CoAuSi4 (R-3m) was studied in PET-OMat-S (machine-learned potential), where its cell volume V (hexagonal axes, 18 atoms) equals 275.0 Å³.
Within r²SCAN, SrPt3Si2 (P6/mmm) is found to have a volume of the unit cell (6 atoms) of 105.5 Å³.
Within r²SCAN, BaCaPb (Pnma) is found to have a unit cell volume (12 atoms) of 467.2 Å³.
Within r²SCAN, Hg3Ga (P63/mmc) is found to have a unit cell volume (8 atoms) of 193.2 Å³.
Within PBEsol, CuAgIn2S2Se2 (P1) is found to have a volume of the unit cell (8 atoms) of 190.8 Å³.
Cd5S4Se (R3m) was studied in Stillinger-Weber (force field), where its unit cell volume (hexagonal axes) equals 761.6 Å³ and its number of atoms in the cell equals 30.
K2EuSiSe5 (P21/c) was studied in rVV10, where its unit-cell volume (36 atoms) equals 1032 Å³ and its volume per atom equals 28.68 Å³.
Pt2S3 (R-3m) was studied in rev-vdW-DF2, where its cell volume (hexagonal axes) equals 534.7 Å³ and its number of formula units Z equals 6.